monoclinic BeGeAsP(010) surface in Cc, #9 (BeP-terminated, with GeAs beneath, from the bulk band edges) was studied in HSE06, where its surface electron affinity χ equals 4.17 eV.
Td-TaIrTe4 (001) on orthorhombic HfSi2 (010) was studied in r²SCAN+rVV10, where its interface separation energy equals 1.07 J/m2, its d_min (film–substrate) equals 2.76 Å and its contact potential difference equals 0.17 eV.
Within r²SCAN with spin–orbit coupling, tetragonal niobium ruthenium boride Nb3Ru5B2 in P4/mbm, #127 (remark: The undoped crystal's own electrons and holes change the coefficient by 10 μV/K or more up to 10²¹ per cm³ at 300 K, up to 10²¹ at 600 K and up to 10²¹ at 900 K, and the second set's often at heavier doping and lower temperature too. Those values hang on the overlap, and on giving electrons and holes the same relaxation time. r2SCAN can close a real gap) is found to have an intrinsic Seebeck coefficient at 300 K with DOS scattering of -15 μV/K, an intrinsic Seebeck coefficient at 600 K with DOS scattering of -22 μV/K and an intrinsic Seebeck coefficient at 900 K with DOS scattering of -19 μV/K.
rhombohedral Lu2CI2 in R-3m, #166 was studied in HSE06, where its calculated band-gap energy equals 1.08 eV.